* Pm2MnCl8 (C2/m): r2SCAN+U+rVV10 mean electron effective mass 1.90 m_e
* Cs2PuI2Cl4 (I4/mmm): r2SCAN+rVV10 mean electron effective mass 5.80 m_e
* Bi2Si2O7 (C2/m): r2SCAN+D3(BJ)-ATM mean electron effective mass 0.70 m_e
* YSbO4 (I41/amd): PBEsol mean electron effective mass 0.39 m_e
* W3Se2Te4 (P3m1), -1.6% uniaxial strain along [1-100]: r2SCAN+rVV10 mean electron effective mass 0.43 m_e
* Li2CdSiSe4 (Pmn21): r2SCAN mean electron effective mass 0.23 m_e
* C20H10N4O4 (Cmce): r2SCAN+rVV10 mean electron effective mass 5.00 m_e
* Mn2GaCr3Se8 (R-3m): r2SCAN mean electron effective mass 0.31 m_e
* Ga4AlInN6 (R3): r2SCAN mean electron effective mass 0.19 m_e
* Ta2O3(TeO3)2 (P2_1/c): r2SCAN mean electron effective mass 2.50 m_e
* Sr2YAgTe4 (P2/m): PBEsol (remark: doubtful: the gap is so narrow that the bands may be inverted) mean electron effective mass 0.34 m_e
* PbZn2O3 (Immm): optB88-vdW mean electron effective mass 1.00 m_e
* K2PdS2 (Cmc2_1): r2SCAN mean electron effective mass 0.80 m_e
* Ca3MgC8 (Immm): MGGAC mean electron effective mass 0.48 m_e
* Ba2SrNAs (P4/mmm): HSE06 mean electron effective mass 0.18 m_e
* Sr3GaN3 (Pnma): r2SCAN mean electron effective mass 0.28 m_e
* Ca2MoSeO8 (I-4): r2SCAN (remark: doubtful) mean electron effective mass 5.45 m_e
* Lu2Hf2O7 (C2/m): MGGAC mean electron effective mass 0.47 m_e
* KSc3Cr2O8(OH)6 (R-3m): r2SCAN mean electron effective mass 12.00 m_e
* Cs2SrAs2O6 (R-3m): r2SCAN mean electron effective mass 0.79 m_e
* ordered Sr0.5Ca0.5Mg15O16 (P4/mmm): r2SCAN mean electron effective mass 0.37 m_e
* GeV(BO3)2 (R-3): r2SCAN+U mean electron effective mass 1.30 m_e
* MgZn4S3Te2 (R3m): AM05 mean electron effective mass 0.14 m_e
* ordered Cs0.5K0.5CuI2 (I222): r2SCAN+rVV10 mean electron effective mass 2.10 m_e
* Bi(SO4)F (C2/m): r2SCAN mean electron effective mass 0.67 m_e
* K4OBr2 (I4/mmm): PBEsol mean electron effective mass 0.38 m_e
* SrCdSn2O6 (R3): PBEsol mean electron effective mass 0.24 m_e
* EuHo2S4 (Pnma): r2SCAN mean electron effective mass 0.64 m_e
* Na2LiCrBr6 (R3): r2SCAN+U+rVV10 mean electron effective mass 8.20 m_e
* LiTaO3 (R3m): r2SCAN mean electron effective mass 1.00 m_e
* chalcopyrite BeGeN2: GLLB-SC mean electron effective mass 0.34 m_e
* GaAl5P3Bi3 (Pmm2): mTASK mean electron effective mass 0.34 m_e